Simulation summary

| Crystal | Symmetry | Theory | Remark | Result |
|---|---|---|---|---|
| PrFe2 | Fd-3m | LDA | doubtful | magnetic moment per formula unit 0.76 μB |
| monoclinic niobium ditelluride | - | rev-vdW-DF2 | - | magnetic moment per formula unit 0.00 μB |
| cubic cesium sodium iron fluoride Cs2NaFeF6 | Fm-3m | LDA+U | other calculations of this phase find no net moment | net magnetic moment 5.0 μB per formula unit |
| monoclinic Co-Ni-Pt-Cu compound Co4Ni3Pt2Cu | Cm | r²SCAN | another spin order may be lower | total magnetization 10.73 μB per formula unit |